r2SCAN+rVV10 run on Tl3OsBr2Cl6 (No. 12), 189Os Mössbauer spectroscopy finished: isomer shift against a source of ¹⁸⁹Ir (Os) = 0.39 mm/s
r2SCAN+rVV10 run on rubidium osmium oxide Rb2OsO3 (No. 176), 189Os Mössbauer spectroscopy finished: isomer shift against a source of ¹⁸⁹Ir (Os) = -2.65 mm/s
r2SCAN run on KOsOF4 (No. 12), 189Os Mössbauer spectroscopy finished: isomer shift against a source of ¹⁸⁹Ir (Os) = 0.22 mm/s
r2SCAN run on YOsPO (No. 129), 189Os Mössbauer spectroscopy finished: isomer shift against a source of ¹⁸⁹Ir (Os) = 0.48 mm/s
r2SCAN run on sodium actinium osmium oxide Na2AcOsO6 (No. 14), 189Os Mössbauer spectroscopy finished: isomer shift against a source of ¹⁸⁹Ir (Os) = -1.86 mm/s